First-principles data

Crystal & Symmetry & Method & Result \\
\hline
BiSb3Te6 & R3m & PBE+D3(BJ) & unit-cell volume (hexagonal axes) 958.0 Å³; number of formula units Z 3 \\
C4TaW2Zr & C2/m & PBEsol & unit-cell volume 175.0 Å³; number of formula units Z 2 \\
AgRb2S4Ta & Fddd & r2SCAN+rVV10 & unit-cell volume 1859 Å³; number of atoms in the cell 64 \\
As3Ga5PSb & Imm2 & SevenNet-0 (machine-learned potential) & unit-cell volume 483.3 Å³; number of atoms in the cell 20; volume per atom 24.16 Å³ \\
zinc-blende SZn & - & AM05 & unit-cell volume 157.9 Å³; number of atoms in the cell 8; volume per atom 19.74 Å³ \\
SSe5Sn2Zn4 & Cm & HSE06 & unit-cell volume 622.7 Å³; number of atoms in the cell 24; volume per atom 25.95 Å³ \\
Cu3Fe2Ge6Mn & C2/m & r2SCAN & unit-cell volume 362.1 Å³; number of atoms in the cell 24 \\
Cu3HgTi4 & I4/mmm & r2SCAN & unit-cell volume (16 atoms) 241.7 Å³ \\
Ca2Lu2O5 & R-3m & HSE06 & unit-cell volume (hexagonal axes, Z = 6) 743.6 Å³ \\
Co2Mo4Ta3 & P-3m1 & HSE06 & unit-cell volume (Z = 1) 140.9 Å³ \\
CoPd & Cmmm & PBEsol & unit-cell volume 202.5 Å³; number of formula units Z 8; volume per atom 12.66 Å³ \\
BaO6SrZr2 & I-42m & PBEsol & unit-cell volume (20 atoms) 284.4 Å³ \\
CrLaSb3 & Pbcm & PBE & unit-cell volume (20 atoms) 518.9 Å³ \\
CaPdCuGe2 & I-4m2 & MS-PBEl & unit-cell volume (10 atoms) 182.7 Å³ \\
In2Mg & I41/amd & PBE & unit-cell volume 596.9 Å³; number of atoms in the cell 24; volume per atom 24.87 Å³ \\
In2Sn2BiSb & P-4m2 & r2SCAN & unit-cell volume 197.8 Å³; number of formula units Z 1 \\
MgZn3Ge4As8 & P1 & PBEsol & unit-cell volume 366.6 Å³; number of formula units Z 1; volume per atom 22.91 Å³ \\
rock-salt CZr & Fm-3m & PBEsol & unit-cell volume (8 atoms) 102.0 Å³ \\
Ce2Cl5F2 & Cmmm & r2SCAN+U & unit-cell volume (18 atoms) 539.1 Å³ \\
GaInN2 & Pmc21 & PBEsol & unit-cell volume (16 atoms) 212.6 Å³ \\
Al2MgSrZn & I-4m2 & PBEsol+D3(BJ) & unit-cell volume 217.2 Å³; number of formula units Z 2 \\
Ag & Fm-3m & r2SCAN & unit-cell volume (4 atoms) 69.21 Å³ \\
CoAg3Cu2 & P4mm & EAM (force field) & unit-cell volume 87.62 Å³; number of atoms in the cell 6 \\
AgLaPb & P63mc & OFR2 & unit-cell volume (6 atoms) 159.8 Å³; volume per atom 26.63 Å³ \\
CGe6Si2Sn & Cm & MACE-MPA-0 (machine-learned potential) & unit-cell volume (20 atoms) 421.6 Å³ \\
Y3Pt2AgIn3 & P-62m & r2SCAN+rVV10+SOC & unit-cell volume 195.2 Å³; number of atoms in the cell 9 \\
NbCo2 & Fd-3m & r2SCAN & unit-cell volume 296.8 Å³; number of atoms in the cell 24 \\
SSe2TeZn4 & I-42m & r2SCAN & unit-cell volume 372.0 Å³; number of formula units Z 2 \\
Ge3La3Pt8 & C2/m & r2SCAN & unit-cell volume 546.6 Å³; number of atoms in the cell 28; volume per atom 19.52 Å³ \\
SiO2 & P6222 & RPBE & unit-cell volume 127.6 Å³; number of formula units Z 3 \\
Al2CNTi4 & P-3m1 & r2SCAN & unit-cell volume 107.6 Å³; number of formula units Z 1 \\
BiLiSeSr2 & P63/mmc & r2SCAN & unit-cell volume 301.2 Å³; number of atoms in the cell 10; volume per atom 30.12 Å³ \\